Computed values

With r2SCAN+rVV10, against HSE06's band edges, we obtain for Na on Mg's site in Mg2TeSe [R3m] a defect's acceptor level, above the valence-band top of 0.44 eV and a defect's deepest level, from the nearer band edge of 0.44 eV. Calculations on interstitial fluorine in Mg2AsN3 [Cmc21, no. 36] with r2SCAN, against HSE06's band edges yield a defect's acceptor level, above the valence-band top of 1.43 eV and a defect's deepest level, from the nearer band edge of 1.43 eV. With r2SCAN, against HSE06's band edges, we obtain for interstitial fluorine in Sr2PtTiO6 [I4/m, no. 87] a defect's acceptor level, above the valence-band top of 0.54 eV and a defect's deepest level, from the nearer band edge of 0.54 eV. With r2SCAN, against HSE06's band edges, we obtain for interstitial oxygen in Sc2Se2S [C2/m, no. 12] a defect's acceptor level, above the valence-band top of 1.22 eV and a defect's deepest level, from the nearer band edge of 0.31 eV.